LaTiZnGe2 (I-4m2, tetragonal) by PBEsol => volume of the unit cell 195.7 Å³, number of atoms in the cell 10
Fe2CrGe (I4/mmm) by PBE => cell volume (Z = 2) 93.04 Å³
BiIrSe2 (R-3m, rhombohedral) by r²SCAN+rVV10 => cell volume (hexagonal axes) 296.8 Å³, number of atoms in the cell 12
Pd4AgCuAl2 (R-3m) by PBEsol => unit cell volume (hexagonal axes) 339.1 Å³, number of formula units Z 3
CaI2 (P63mc) by PET-OMat-S+D3(BJ) (machine-learned potential) => unit cell volume (Z = 2) 237.0 Å³
SrRh2Bi2 (I4/mmm) by r2SCAN => unit-cell volume 251.4 Å³, number of atoms in the cell 10
Sc2Te2Se (Imm2, orthorhombic) by r²SCAN+rVV10 => cell volume V (Z = 2) 281.7 Å³
BaSrPt (I4mm, tetragonal) by r²SCAN+rVV10 => unit-cell volume (Z = 2) 214.0 Å³
Y3CuZn3Si2 (P-62m, hexagonal) by PET-OMat-S (machine-learned potential) => volume of the unit cell 170.4 Å³, number of atoms in the cell 9, volume per atom 18.93 Å³
Mg3PbSe4 (P-43m, cubic) by PBEsol => volume of the conventional unit cell 232.5 Å³, number of atoms in the cell 8
TaNbTi2Al12 (Pmmm, orthorhombic) by r2SCAN => unit cell volume 250.4 Å³, number of formula units Z 1, volume per atom 15.65 Å³
LaYSb2 (R-3m, rhombohedral) by r²SCAN+rVV10 => conventional cell volume (hexagonal axes, Z = 3) 385.6 Å³
antiperovskite Co3MgC (Pm-3m, cubic) by SevenNet-0 (machine-learned potential) => conventional cell volume (5 atoms) 53.71 Å³
SrClI (C2/m, monoclinic) by rVV10 => cell volume 436.4 Å³, number of atoms in the cell 12
RbNaZn3O4 (Cm, monoclinic) by PBEsol => unit-cell volume (Z = 2) 246.9 Å³, volume per atom 13.72 Å³
α-ZrI2 (P21/m, monoclinic) by rVV10 => unit cell volume 392.3 Å³, number of formula units Z 4